First-principles data

- Cu2ScAlO4 (P312): DFT (r2SCAN) unit cell volume (Z = 3) 270.5 Å³, volume per atom 11.27 Å³
- KAg2PS4 (I-42m): r2SCAN+D4 unit cell volume 355.4 Å³, number of formula units Z 2, volume per atom 22.22 Å³
- cubic Ga4As3P (P-43m): PET-OMAD-S (machine-learned potential) unit cell volume 176.2 Å³, number of formula units Z 1, volume per atom 22.02 Å³
- trigonal Sr2Pd12Sb7 (P-3): DFT (r2SCAN) unit cell volume 421.1 Å³, number of formula units Z 1, volume per atom 20.05 Å³
- monoclinic Sr2H4SeS3 (Cm): r2SCAN+D3(BJ) unit cell volume (Z = 2) 446.6 Å³, volume per atom 22.33 Å³
- orthorhombic BeCd2O3 (Imm2): SCAN+rVV10 unit cell volume (Z = 2) 147.4 Å³
- monoclinic ReSi17N24 (Pm): DFT (r2SCAN) unit cell volume (42 atoms) 444.8 Å³
- 3R-AgGaO2: WC unit cell volume (hexagonal axes, Z = 3) 145.7 Å³
- hexagonal Ag3Ni2O6 (P6_3/mcm): DFT (r2SCAN) unit cell volume (Z = 2) 255.9 Å³, volume per atom 11.63 Å³
- monoclinic Pt2P3N (P2_1): DFT (r2SCAN) unit cell volume 170.4 Å³, number of formula units Z 2
- In3Ga2As2P3 (R3m): DFT (PBEsol) unit cell volume (hexagonal axes, 30 atoms) 729.3 Å³
- tetragonal Zr2WSi2 (P4/mbm): DFT (r2SCAN) unit cell volume (10 atoms) 170.3 Å³